Simulation summary

TiPt3/AlN (10-10) metal-semiconductor junction; DFT (r2SCAN); specific interface energy γi 2.00 J/m2
Au3In on Cd2SeTe(110); DFT (r2SCAN); specific interface energy γi 0.43 J/m2